Simulation summary

1. tetragonal Bi4Hf3Ni4 [I-42m], C dopant on a Bi site (CBi), 4e position (0, 0, 0.27), grown under conditions most conducive to this defect: r²SCAN with HSE06 band edges formation energy with Fermi level at valence band top (charge +3) 6.28 eV, formation energy with Fermi level at valence band top (charge +2) 5.87 eV, formation energy with Fermi level at valence band top (charge +1) 5.55 eV, formation energy with Fermi level at valence band top (charge 0) 5.84 eV, formation energy with Fermi level at valence band top (charge -1) 6.40 eV
2. orthorhombic Ni4PdPt [Pmmm]: DFT-r2SCAN states at the Fermi level per eV per atom of its element (Ni 3d) 1.28, states at the Fermi level per eV per atom of its element (Pd 4d) 0.66, states at the Fermi level per eV per atom of its element (Pt 5d) 0.50
3. LiCAF (LiCAF): DFT-r2SCAN electronic permittivity by r2SCAN 1.99
4. trigonal AuBi4Te7 [P-3m1]: r²SCAN+rVV10 plasma frequency 1.61 eV, rms Fermi velocity 2.39 ×10⁵ m/s, resistivity times mean free path 51.1 ×10⁻¹⁶ Ω m², lowest plasma frequency 1.00 eV, highest plasma frequency 1.84 eV, resistivity times mean free path along best axis 40.7 ×10⁻¹⁶ Ω m²
5. orthorhombic NiSiY [Pnma], (101) surface: DFT-r2SCAN (remark: on (101), with the saddle 0.39 eV below the gas) barrier to splitting gaseous NH3 in r2SCAN 0.00 eV
6. Y3NiN [Cmcm]: DFT-r2SCAN mean Bader charge (Y) 1.41 e, mean Bader charge (Ni) -2.20 e, mean Bader charge (N) -2.02 e
7. chalcopyrite magnesium silicon arsenide: DFT-HSE06 hole mass (harmonic mean over directions) 0.260 m_e
8. KSrMnBr5 [C2/c]: r²SCAN with spin–orbit coupling magnetic anisotropy constant 0.043 MJ/m³, magnetic anisotropy energy 0.078 meV per magnetic atom, magnetic anisotropy field 0.54 T, magnetic hardness parameter 1.15, bound on the energy product 8 kJ/m³, spin magnetisation 0.20 T
9. orthorhombic Ca2O3Zn [Cmc21]: DFT-r2SCAN field gradient Vzz (Ca) -1.56 ×10²¹ V/m², field gradient's asymmetry (Ca) 0.59, quadrupole coupling size (Ca) 1.54 MHz, highest NQR line (Ca) 0.318 MHz, field gradient Vzz (Zn) 3.41 ×10²¹ V/m², field gradient's asymmetry (Zn) 0.99
10. cubic Ir7Sn [Fm-3m]: PET-OMat-S (machine-learned potential) shear modulus (Hill average) 162.6 GPa, Young's modulus (Hill average) 413.5 GPa, elastic constant C11 461.2 GPa, elastic constant C12 221.6 GPa, elastic constant C44 199.5 GPa, Poisson's ratio (Hill average) 0.271
11. monoclinic N2Se3Tb4 [C2/m], absolute temperature 600 K: DFT-r2SCAN median free path (heat carriers) 16 nm, median speed (heat carriers) 2.1 km/s, median lifetime (heat carriers) 7.3 ps
12. HfTiZn2In [Amm2]: DFT-r2SCAN colour CIELAB (L*) 77, colour CIELAB (a*) 1, colour CIELAB (b*) 4, colour CIELAB (C*) 4
13. YMoN3 [Pna21]: Meep, on r²SCAN with the gap of HSE06 efficiency of a flat lens's zone at 633 nm 78.2 %
14. cubic BiHf6Sn [Pm-3]: DFT-r2SCAN electrons per atom (filled shells, Hf 5d) 3.1, band centre from the Fermi level (filled shells, Hf 5d) -1.71 eV, electrons per atom (filled shells, Sn 5s) 1.2, band centre from the Fermi level (filled shells, Sn 5s) -8.41 eV, electrons per atom (filled shells, Sn 5p) 3.0, band centre from the Fermi level (filled shells, Sn 5p) -3.26 eV
15. monoclinic AuBiCaSe3 [P21/m]: r²SCAN+rVV10 shear modulus 21.7 GPa, Young's modulus 57.2 GPa, Poisson ratio 0.32, density 7.76 g/cm³, hydrostatic bulk modulus 51.2 GPa, universal anisotropy index 3.7
16. beta-CdP2 [P43212], Ge on P's site, site 8b at 0.19 0.71 0.43: r²SCAN with HSE06 band edges emission width at 300 K (electron capture at charge 0) 0.23 eV
17. monoclinic AlCuSeTe [Cc], Cu antisite on the Al site (CuAl), in the growth environment that most promotes this defect: r²SCAN with HSE06 band edges (remark: further charges may be stable) formation energy with Fermi level in mid gap 0.19 eV
18. monoclinic ordered Cd0.5Zn0.5Se0.75Te0.25 [Cm]: PET-OMAD-S (machine-learned potential) bulk modulus 52 GPa
19. tetragonal BrI5Rb2Tc [I4mm]: r²SCAN+rVV10 distance to the next valence band of its spin 0.00 eV
20. arsenopyrite-type rhodium diphosphide [P21/c], C dopant on a P site (CP), reduced coordinates (0.17, 0.12, 0.81), position 4e: r²SCAN with HSE06 band edges transition level above valence band (0/-1) 0.01 eV, transition level below conduction band (0/-1) 0.81 eV
21. orthorhombic Ba2CaO6Pd3 [Fmmm], neutral Ca-site vacancy (VCa), calcium chemical potential at its upper limit: DFT-r2SCAN unrelaxed formation energy 7.71 eV, change of net moment 2 μB
22. Cu2HgSiTe3Se [Cm]: HSE06 with spin–orbit coupling undoped Seebeck coefficient (third, 300 K) -504 μV/K, undoped Seebeck coefficient (third, 600 K) -210 μV/K, undoped Seebeck coefficient (third, 900 K) -118 μV/K
23. tetragonal AgAuCu4Y6 [I4/mmm]: DFT-PBEsol density of states within about 0.4 eV of the Fermi level 0.723 states/eV per atom, shear modulus (Hill average) 34.94 GPa, Young's modulus (Hill average) 91.61 GPa, elastic constant C11 128.5 GPa, elastic constant C12 50.48 GPa, elastic constant C13 61.04 GPa
24. cubic AlMnPdRu [F-43m]: r²SCAN with spin–orbit coupling magnetic anisotropy constant 0.99 MJ/m³, magnetic anisotropy energy 0.34 meV per magnetic atom